DFT results

When the (0001) surface of MnFe$_4$ (R$\bar{3}$m) (thickness t = 4.0 Å) is calculated with r2SCAN meta-GGA, the surface energy is 2.74 J/m2.
When AgCu$_2$Cl$_6$ (P$\bar{1}$) is calculated with r2SCAN+rVV10, the energy of formation is -0.71 eV/atom.
Measurements on ZrO2 (phase not stated) find a density of 5850 kg/m³, or 5.85 g/cm³. When ZrO$_2$ (R$\bar{3}$m) is calculated with r2SCAN+D3(BJ), the density is 5.432 g/cm³, the mean distance to the nearest neighbour is 2.144 Å, the lattice constant a is 3.417 Å, the lattice constant c is 22.35 Å and the mean distance from the O site to its 3 nearest neighbours is 2.148 Å.
We ran r2SCAN+rVV10 on C10H16O2 (Cc) and found that its mean Bader basin volume (C) is 7.7 Å³, its mean Bader basin volume (H) is 6.2 Å³ and its mean Bader basin volume (O) is 16.3 Å³.
When Li2MgPuO4 (I-4m2) is calculated with r2SCAN meta-GGA, the nearest neighbours (Mg–O) is 2.08 Å, the nearest neighbours (Pu–O) is 2.17 Å and the nearest neighbours (Li–O) is 2.21 Å.
When K$_2$FeCl$_5$·H$_2$O (Pnma) is calculated with r2SCAN+U and HSE06, the static permittivity is 7.1.
We ran r2SCAN meta-GGA on melt-quenched amorphous Co–Zr–B (78 at.% Co, 15 at.% Zr and 7 at.% B) (remark: a learned potential made the glass) and found that its density is 8.260 g/cm³, its mean coordination is 12.2, its mean bond length is 2.578 Å and its formation energy is -0.0293 eV/atom.
We ran r2SCAN+rVV10 on P42/nmc ZrO2(001) on I4/mmm Ba2ZrO4(001) and found that its work of separation is 1.15 J/m², its shortest distance across is 1.88 Å and its interface dipole is 3.01 eV.
When La$_3$Cu$_2$AgIn$_3$ (P$\bar{6}$2m) is calculated with r2SCAN meta-GGA, the elastic constant (C11) is 91.0 GPa, the elastic constant (C12) is 30.1 GPa, the elastic constant (C13) is 63.6 GPa, the elastic constant (C33) is 97.6 GPa and the elastic constant (C44) is 38.8 GPa.
When Lu$_5$In$_3$O (I4/mcm) is calculated with r2SCAN meta-GGA, the energy of formation is -1.13 eV/atom.
When FeZn$_2$Al (I4/mmm) is calculated with r2SCAN meta-GGA, the field gradient Vzz (Fe) is -1.54 ×10²¹ V/m², the field gradient's asymmetry (Fe) is 0.00, the field gradient Vzz (Zn) is -1.93 ×10²¹ V/m², the field gradient's asymmetry (Zn) is 0.00, the quadrupole coupling size (Zn) is 5.70 MHz and the highest NQR line (Zn) is 1.71 MHz.
When a substitutional O impurity at the Sb site (OSb) in marcasite-type RuSb$_2$ (at the allowed chemical potentials that minimize its formation energy) is calculated with r2SCAN with HSE06 band edges (remark: further charges may be stable), the formation energy with Fermi level in mid gap is 2.88 eV.